Simulation summary

compound  symmetry  theory  remark  result
LuFe4Al8  I4/mmm  r2SCAN meta-GGA  -  cell volume 373.4 Å³; number of atoms in the cell 26
orthorhombic HgIBr  P2$_1$2$_1$2$_1$  r2SCAN meta-GGA  -  conventional cell volume (12 atoms) 466.9 Å³
orthorhombic strontium calcium gallium silicide (SrCaGaSi)  Amm2  r2SCAN meta-GGA  -  unit-cell volume (8 atoms) 218.4 Å³
La2CuN3  Immm  MACE-MPA-0 (machine-learned potential)  -  unit cell volume 181.5 Å³; number of atoms in the cell 12
tetragonal HfNbO₄  P4̄m2  MACE-MPA-0 (machine-learned potential)  -  cell volume V 66.34 Å³; number of formula units Z 1
In2SeS  R3m  DFT-LDA  -  conventional cell volume (hexagonal axes) 313.4 Å³; number of formula units Z 3; volume per atom 26.12 Å³
GaScAl2O6  R3  SevenNet-l3i5 (machine-learned potential)  -  volume of the conventional unit cell (hexagonal axes) 292.1 Å³; number of formula units Z 3; volume per atom 9.738 Å³
monoclinic AgCaBaIO$_6$  Pc  HSE06 hybrid DFT  -  conventional cell volume (Z = 2) 293.4 Å³
monoclinic La$_5$NO$_2$Se$_2$S$_2$  C2/m  r2SCAN meta-GGA  -  unit cell volume 1101 Å³; number of atoms in the cell 48; volume per atom 22.94 Å³
tetragonal TaPd$_2$Cu intermetallic  I4/mmm  DFT-LDA  -  unit cell volume (8 atoms) 111.2 Å³
orthorhombic Mo$_3$Ag intermetallic  Immm  optB88-vdW  -  volume of the conventional unit cell (Z = 2) 130.7 Å³
trigonal cesium palladium carbide (Cs$_2$PdC$_2$)  P$\bar{3}$m1  DFT-LDA  -  cell volume (Z = 1) 134.5 Å³; volume per atom 26.91 Å³
pyrochlore In$_2$Ge$_2$O$_7$  -  r²SCAN+rVV10  -  volume of the conventional unit cell (88 atoms) 917.0 Å³; volume per atom 10.42 Å³
orthorhombic In$_3$Sn$_5$ intermetallic  Pmmm  r2SCAN meta-GGA  -  unit cell volume (8 atoms) 215.8 Å³; volume per atom 26.98 Å³
tetragonal Au$_2$In intermetallic  I4/mmm  r2SCAN meta-GGA  -  volume of the unit cell (Z = 2) 116.3 Å³
In3AlPNSb2  Pm  MACE-MPA-0 (machine-learned potential)  -  cell volume 203.2 Å³; number of atoms in the cell 8
hexagonal MoNBr  P$\bar{6}$m2  rVV10  -  unit cell volume 93.54 Å³; number of atoms in the cell 6
monoclinic gallium rhodium oxide (GaRh$_3$O$_6$)  P2/m  r2SCAN meta-GGA  -  conventional cell volume (10 atoms) 107.9 Å³
SnGePb4  P-3m1  DFT (PBEsol)  -  unit cell volume (12 atoms) 440.4 Å³
orthorhombic Zr$_2$Br$_5$Cl  Amm2  r²SCAN+D3(BJ)  -  conventional cell volume (16 atoms) 487.6 Å³; volume per atom 30.47 Å³
monoclinic potassium sulfide (K$_2$S$_{11}$)  C2  r²SCAN+rVV10  -  volume of the unit cell (Z = 2) 688.7 Å³; volume per atom 26.49 Å³
tetragonal nickel palladium antimonide (NiPdSb)  P4/nmm  DFT (PBE)  -  unit cell volume (6 atoms) 100.3 Å³
rhombohedral scandium titanium nickel oxide (ScTi$_2$NiO$_6$)  R3  DFT (PBEsol)  -  unit cell volume (hexagonal axes, 30 atoms) 312.3 Å³; volume per atom 10.41 Å³
trigonal magnesium iron oxide (MgFe$_2$O$_4$)  P$\bar{3}$m1  r²SCAN+rVV10  -  unit-cell volume 77.35 Å³; number of atoms in the cell 7
tetragonal AgAcOS  P4/nmm  vdW-DF-cx  -  volume of the conventional unit cell (8 atoms) 154.1 Å³
rhombohedral Zn$_3$S$_2$Se  R3m  optPBE-vdW  -  cell volume (hexagonal axes) 388.6 Å³; number of atoms in the cell 18
monoclinic PbBi intermetallic  P2$_1$/m  PET-OMAD-S (machine-learned potential)  doubtful  volume of the conventional unit cell 124.3 Å³; number of atoms in the cell 4; volume per atom 31.08 Å³
hexagonal Sr$_5$Ga$_5$Pb intermetallic  P$\bar{6}$m2  r2SCAN meta-GGA  -  unit-cell volume (11 atoms) 305.7 Å³
rhombohedral Ti$_3$VC$_3$N  R3m  r2SCAN meta-GGA  -  unit cell volume (hexagonal axes) 231.3 Å³; number of atoms in the cell 24; volume per atom 9.638 Å³
monoclinic titanium tungsten cobalt silicide (TiWCo$_2$Si$_4$)  P2/m  DFT (PBEsol)  -  unit-cell volume 102.5 Å³; number of atoms in the cell 8; volume per atom 12.81 Å³
tetragonal BiSbO$_4$  I4$_1$/a  r2SCAN meta-GGA  -  volume of the conventional unit cell (24 atoms) 327.1 Å³; volume per atom 13.63 Å³
cubic Co  Fm$\bar{3}$m  MEAM (force field)  -  unit cell volume (4 atoms) 44.24 Å³